crystalline Nb3Ru on amorphous HfO2 with 2 O/nm² between them; r²SCAN (remark: a learned potential made the glass; this method failed its lab check); gate electrode EWF 4.010 eV
film of Ti3Pt on amorphous HfSiO4; r²SCAN (remark: a learned potential made the glass; this method failed a lab check: effective work function on HfO₂); gate electrode EWF 3.98 eV
film of Be3Nb on amorphous ZrO2; r²SCAN (remark: a learned potential made the glass; this method failed a lab check: effective work function on HfO₂); gate electrode EWF 3.85 eV
film of crystalline Ru3Ti on amorphous ZrO2, with 7 interfacial O atoms per nm²; r²SCAN (remark: a learned potential made the glass; this method failed its lab check); gate electrode EWF 4.666 eV
film of crystalline Nb3ZrN4 on amorphous Al2O3, with 7 interfacial O atoms per nm²; r²SCAN (remark: a learned potential made the glass; this method failed its lab check); gate electrode EWF 5.276 eV
film of Sn3Pt on amorphous HfSiO4; r²SCAN (remark: a learned potential made the glass; this method failed a lab check: effective work function on HfO₂); gate electrode EWF 4.599 eV
Mo3Ti on amorphous ZrO2; r²SCAN (remark: a learned potential made the glass; this method failed a lab check: effective work function on HfO₂); gate electrode EWF 3.990 eV